DFT results

r2SCAN predicts that Cs3 Rb5 S4 [Pm, monoclinic] has a conventional cell volume of 452.7 Å³ and a number of formula units Z of 1.
r2SCAN gives Li9 N1 Se3 [Pm$\bar{3}$m, cubic] a conventional cell volume of 185.1 Å³, a number of atoms in the cell of 13 and a volume per atom of 14.24 Å³.
PBEsol gives TaNbW2 [Fm-3m] a conventional cell volume of 264.0 Å³ and a number of formula units Z of 4.
LDA gives As1 In4 P1 Sb2 [P$\bar{4}$2m, tetragonal] a conventional cell volume of 238.9 Å³, a number of formula units Z of 1 and a volume per atom of 29.86 Å³.